Calculated properties

DFT-r2SCAN gives Al6BP7 in R3m a unit cell volume (hexagonal axes) of 813.2 Å³ and a number of formula units Z of 3.
DFT-r2SCAN predicts that the Na-Au-Pb compound NaAu4Pb in F-43m, #216 has a unit cell volume (24 atoms) of 499.7 Å³ and a volume per atom of 20.82 Å³.